Simulation summary

BiVO4 (C2) | optB88-vdW | unit cell volume 178.4 Å³ | number of atoms in the cell 12 | volume per atom 14.87 Å³
LaMo6Te8 (R-3) | r²SCAN | cell volume (hexagonal axes) 1154 Å³ | number of formula units Z 3
Co3 Cu1 (P-3m1, no. 164) | PET-OMat-S (machine-learned potential) | conventional cell volume 88.44 Å³ | number of formula units Z 2
TaWTi2 (Fm-3m) | PBEsol | volume of the conventional unit cell 258.0 Å³ | number of formula units Z 4
Te1 Ti2 Zr1 (Cmcm, no. 63) | r²SCAN | unit-cell volume (16 atoms) 318.1 Å³
Mo1 Se2 Te2 W1 (P3m1, no. 156) | MACE-MPA-0+D3(BJ) (machine-learned potential) | unit cell volume 134.1 Å³ | number of formula units Z 1
Fe5Co (P-62m) | HISS | volume of the unit cell 58.75 Å³ | number of formula units Z 1
Ge1 Si1 Ti1 (C2/c, no. 15) | PET-OMAD-S (machine-learned potential) | unit-cell volume 175.5 Å³ | number of formula units Z 4
Al3 N7 Sc4 (C2/m, no. 12) | PBEsol | volume of the conventional unit cell (Z = 2) 280.1 Å³
fluorite-type CoSi2 | GFN1-xTB (tight binding) | unit cell volume 164.2 Å³ | number of formula units Z 4
Ca2 Pd2 Si1 (Fdd2, no. 43) | r²SCAN | volume of the unit cell (40 atoms) 840.0 Å³ | volume per atom 21.00 Å³
Co4 Fe7 Ga1 (C2/m, no. 12) | r²SCAN | unit-cell volume (24 atoms) 277.9 Å³
ordered Mg0.5Zn0.5Te (R3m, no. 160) | MACE-MPA-0 (machine-learned potential) | cell volume (hexagonal axes, 12 atoms) 386.7 Å³
Ni2 Pd1 Sn1 (Cmcm, no. 63) | r²SCAN | conventional cell volume (16 atoms) 220.0 Å³
Mn1 O3 Tb1 (Pnma, no. 62) | revPBE+D3 | cell volume 228.2 Å³ | number of formula units Z 4
Ga1 Hf1 N3 Zn1 (R3m, no. 160) | r²SCAN | cell volume V (hexagonal axes, Z = 3) 213.1 Å³ | volume per atom 11.84 Å³